Ag2 Ga1 Sr5 (I4/mcm) by r²SCAN -> elastic shear modulus 11.1 GPa, Young's modulus E 29.0 GPa, Poisson's coefficient ν 0.31, mass per unit volume 4.24 g/cc, bulk modulus of elasticity 24.8 GPa, universal anisotropy factor AU 0.23
SrFeP2O7 (P21/c) by r2SCAN+U -> elastic shear modulus 38.8 GPa, Young's modulus E 98.1 GPa, Poisson's coefficient ν 0.26, mass per unit volume 3.73 g/cc, bulk modulus of elasticity 68.1 GPa, universal anisotropy factor AU 0.36
A-site-ordered perovskite YMn3Al4O12 by r2SCAN+U -> elastic shear modulus 149 GPa, Young's modulus E 368 GPa
Cs1 Ga5 S6 Se3 Te3 Zn4 (P1) by r2SCAN+rVV10 -> elastic shear modulus 24 GPa, Young's modulus E 60 GPa
Ba2 Ca1 O8 V2 (R-3m) by r²SCAN -> elastic shear modulus 31.7 GPa, Young's modulus E 84.5 GPa, Poisson's coefficient ν 0.33, mass per unit volume 4.62 g/cc, bulk modulus of elasticity 81.7 GPa, universal anisotropy factor AU 0.33
In1 La2 Pt4 Si3 (P-4m2) by r²SCAN -> elastic shear modulus 42.7 GPa, Young's modulus E 116 GPa, Poisson's coefficient ν 0.36, mass per unit volume 10.8 g/cc, bulk modulus of elasticity 141 GPa, universal anisotropy factor AU 0.62
CaNi3PdB (P6/mmm) by r²SCAN -> elastic shear modulus 63.1 GPa, Young's modulus E 165 GPa, Poisson's coefficient ν 0.31, mass per unit volume 7.06 g/cc, bulk modulus of elasticity 145 GPa, universal anisotropy factor AU 0.16
Ni2FeO2(BO3) ludwigite by r2SCAN+U -> elastic shear modulus 83.2 GPa, Young's modulus E 218 GPa, Poisson's coefficient ν 0.31, mass per unit volume 5.16 g/cc, bulk modulus of elasticity 189 GPa, universal anisotropy factor AU 0.68; vs measured: density = 5.19 g/cm³ (bonaccordite, calculated from X-ray cell)
Ta1 Te6 V2 (C2/m) by r2SCAN+rVV10 -> elastic shear modulus 17.1 GPa, Young's modulus E 43.2 GPa, Poisson's coefficient ν 0.26, mass per unit volume 7.03 g/cc, bulk modulus of elasticity 27.5 GPa, universal anisotropy factor AU 2.0
Bi2 O2 Sr5 (P4/mmm) by r2SCAN+rVV10 -> elastic shear modulus 28 GPa, Young's modulus E 70 GPa
Mn2 Si1 W1 (Fm-3m) by r²SCAN -> elastic shear modulus 158 GPa, Young's modulus E 404 GPa
Sr3LaCr2O8 (Amm2) by r2SCAN+U -> elastic shear modulus 87.9 GPa, Young's modulus E 221 GPa, Poisson's coefficient ν 0.26, mass per unit volume 5.75 g/cc, bulk modulus of elasticity 151 GPa, universal anisotropy factor AU 0.04
P2 Pr1 Ru2 (I4/mmm) by r²SCAN -> elastic shear modulus 72.0 GPa, Young's modulus E 180 GPa, Poisson's coefficient ν 0.25, mass per unit volume 7.79 g/cc, bulk modulus of elasticity 101 GPa, universal anisotropy factor AU 1.9
F8 Na3 Ta1 (C2/c) by r²SCAN -> elastic shear modulus 24.3 GPa, Young's modulus E 62.8 GPa, Poisson's coefficient ν 0.29, mass per unit volume 4.57 g/cc, bulk modulus of elasticity 48.5 GPa, universal anisotropy factor AU 0.38
Cr1 Ga2 Mo5 (P-4m2) by r²SCAN -> elastic shear modulus 121 GPa, Young's modulus E 306 GPa, Poisson's coefficient ν 0.26, mass per unit volume 9.48 g/cc, bulk modulus of elasticity 217 GPa, universal anisotropy factor AU 0.16
Li2La2Co15 (R-3m) by r²SCAN -> elastic shear modulus 37 GPa, Young's modulus E 102 GPa
Cu2 Sc1 Si2 (I4/mmm) by r²SCAN -> elastic shear modulus 74.8 GPa, Young's modulus E 189 GPa, Poisson's coefficient ν 0.26, mass per unit volume 5.23 g/cc, bulk modulus of elasticity 131 GPa, universal anisotropy factor AU 0.14
F6 Rb1 Rh2 (Fd-3m) by GGA-PBEsol -> elastic shear modulus 14 GPa, Young's modulus E 38 GPa
Al1 Li2 Se4 Tl1 (I-4) by r2SCAN+rVV10 -> elastic shear modulus 15.6 GPa, Young's modulus E 41.1 GPa, Poisson's coefficient ν 0.31, mass per unit volume 4.70 g/cc, bulk modulus of elasticity 36.9 GPa, universal anisotropy factor AU 1.1
Cd1 Cu2 Ge1 S3 Te1 (Cm) by r2SCAN+rVV10 -> elastic shear modulus 26 GPa, Young's modulus E 71 GPa
As3 Ge3 Rb1 (Pnma) by r2SCAN+rVV10 -> elastic shear modulus 19 GPa, Young's modulus E 45 GPa
In1 Li1 S2 (Pna21) by r²SCAN -> elastic shear modulus 18 GPa, Young's modulus E 46 GPa
orthorhombic perovskite TmFeO3 by r2SCAN+U -> elastic shear modulus 94 GPa, Young's modulus E 243 GPa
Mg4IrPd3 (P4/mmm) by r²SCAN -> elastic shear modulus 46.5 GPa, Young's modulus E 123 GPa, Poisson's coefficient ν 0.32, mass per unit volume 8.20 g/cc, bulk modulus of elasticity 116 GPa, universal anisotropy factor AU 2.1
Ba3Al2Sn4 (C2/m) by r²SCAN -> elastic shear modulus 24.4 GPa, Young's modulus E 60.4 GPa, Poisson's coefficient ν 0.23, mass per unit volume 5.34 g/cc, bulk modulus of elasticity 37.3 GPa, universal anisotropy factor AU 0.82
Br3 Ti1 (P-1) by r2SCAN+U+rVV10 -> elastic shear modulus 10.7 GPa, Young's modulus E 26.5 GPa, Poisson's coefficient ν 0.24, mass per unit volume 4.17 g/cc, bulk modulus of elasticity 16.2 GPa, universal anisotropy factor AU 1.5; vs measured: Br3 Ti1 (phase not stated): density = 4.24 g/cm³ (293 K, pycnometry)
Rb1 Sb2 Te2 Th1 Y2 (R-3m) by r2SCAN+rVV10 -> elastic shear modulus 27 GPa, Young's modulus E 67 GPa
Au1 In2 Y1 (I4/mmm) by r²SCAN -> elastic shear modulus 32.9 GPa, Young's modulus E 85.9 GPa, Poisson's coefficient ν 0.30, mass per unit volume 9.31 g/cc, bulk modulus of elasticity 73.4 GPa, universal anisotropy factor AU 0.48
As2 Mn1 O8 Zn2 (P-1) by r2SCAN+U -> elastic shear modulus 33.2 GPa, Young's modulus E 87.8 GPa, Poisson's coefficient ν 0.32, mass per unit volume 4.77 g/cc, bulk modulus of elasticity 77.1 GPa, universal anisotropy factor AU 2.2
Al4 La3 Si6 (P-3m1) by r²SCAN -> elastic shear modulus 42.8 GPa, Young's modulus E 109 GPa, Poisson's coefficient ν 0.27, mass per unit volume 4.07 g/cc, bulk modulus of elasticity 78.4 GPa, universal anisotropy factor AU 0.53
Gd2 In1 Ni2 (Cmmm) by r²SCAN -> elastic shear modulus 37.0 GPa, Young's modulus E 96.3 GPa, Poisson's coefficient ν 0.30, mass per unit volume 8.77 g/cc, bulk modulus of elasticity 80.5 GPa, universal anisotropy factor AU 0.63
C2 Cr1 Y1 (P63/mmc) by r²SCAN -> elastic shear modulus 120 GPa, Young's modulus E 288 GPa, Poisson's coefficient ν 0.20, mass per unit volume 5.71 g/cc, bulk modulus of elasticity 155 GPa, universal anisotropy factor AU 0.20